DFT results

Calculations on Ag2 Si1 Te4 Zn1 (No. 121) (T = 300 K) with r2SCAN+rVV10 yield a frequency below which phonons contribute 50% of κL in 100 nm grains of 39 cm^-1 and a frequency below which phonons contribute 90% of κL in 100 nm grains of 91 cm^-1.
With r2SCAN, we obtain for Ca3 Cu2 O5 (No. 71) (T = 600 K) a frequency below which phonons contribute 50% of κL in 100 nm grains of 130 cm^-1 and a frequency below which phonons contribute 90% of κL in 100 nm grains of 306 cm^-1.
Calculations on Cl4 S1 Sm2 (No. 15) (T = 300 K) with r2SCAN yield a frequency below which phonons contribute 50% of κL in 100 nm grains of 42 cm^-1 and a frequency below which phonons contribute 90% of κL in 100 nm grains of 135 cm^-1.
With r2SCAN, we obtain for Ga1 Mn1 Nd3 S7 (No. 173) (T = 300 K) a frequency below which phonons contribute 50% of κL in 100 nm grains of 41 cm^-1 and a frequency below which phonons contribute 90% of κL in 100 nm grains of 108 cm^-1.
Calculations on Ca3 Hf2 N6 Zr1 (No. 12) (T = 600 K) with r2SCAN yield a frequency below which phonons contribute 50% of κL in 100 nm grains of 119 cm^-1 and a frequency below which phonons contribute 90% of κL in 100 nm grains of 372 cm^-1.
Calculations on Y3CuSiS7 (P63) (at 300 K) with r2SCAN yield a frequency below which phonons contribute 50% of κL in 100 nm grains of 52 cm^-1 and a frequency below which phonons contribute 90% of κL in 100 nm grains of 132 cm^-1.
With r2SCAN, we obtain for Ba1 Cl2 Hg2 O2 (No. 127) (T = 300 K) a frequency below which phonons contribute 50% of κL in 100 nm grains of 30 cm^-1 and a frequency below which phonons contribute 90% of κL in 100 nm grains of 125 cm^-1.
Calculations on B2 F2 O3 Sn1 (No. 157) (T = 600 K) with r2SCAN+rVV10 yield a frequency below which phonons contribute 50% of κL in 100 nm grains of 143 cm^-1 and a frequency below which phonons contribute 90% of κL in 100 nm grains of 681 cm^-1.
With r2SCAN+U, we obtain for Co1 O6 Sn1 Te1 (No. 163) (T = 300 K) a frequency below which phonons contribute 50% of κL in 100 nm grains of 93 cm^-1 and a frequency below which phonons contribute 90% of κL in 100 nm grains of 279 cm^-1.
Calculations on Cu1 O7 S2 (No. 2) (T = 300 K) with r2SCAN yield a frequency below which phonons contribute 90% of κL in 100 nm grains of 242 cm^-1.
With r2SCAN+U, we obtain for Co1 La2 Mn1 O6 (No. 14) (T = 600 K) a frequency below which phonons contribute 50% of κL in 100 nm grains of 63 cm^-1 and a frequency below which phonons contribute 90% of κL in 100 nm grains of 313 cm^-1.
Calculations on Er3 Ga1 S6 (No. 36) (T = 600 K) with r2SCAN yield a frequency below which phonons contribute 50% of κL in 100 nm grains of 43 cm^-1 and a frequency below which phonons contribute 90% of κL in 100 nm grains of 112 cm^-1.
With r2SCAN+U, we obtain for FeOsO4 (I41md) (at 600 K) a frequency below which phonons contribute 50% of κL in 100 nm grains of 87 cm^-1 and a frequency below which phonons contribute 90% of κL in 100 nm grains of 237 cm^-1.
With r2SCAN+rVV10, we obtain for SrCa8As6 (R-3) (at 600 K) a frequency below which phonons contribute 50% of κL in 100 nm grains of 50 cm^-1 and a frequency below which phonons contribute 90% of κL in 100 nm grains of 123 cm^-1.
Calculations on Ga2 Ge1 O4 (No. 40) (T = 300 K) with r2SCAN yield a frequency below which phonons contribute 50% of κL in 100 nm grains of 56 cm^-1 and a frequency below which phonons contribute 90% of κL in 100 nm grains of 165 cm^-1.
Calculations on Ca1 O6 Ru1 Zr1 (No. 163) (T = 300 K) with r2SCAN yield a frequency below which phonons contribute 50% of κL in 100 nm grains of 59 cm^-1 and a frequency below which phonons contribute 90% of κL in 100 nm grains of 192 cm^-1.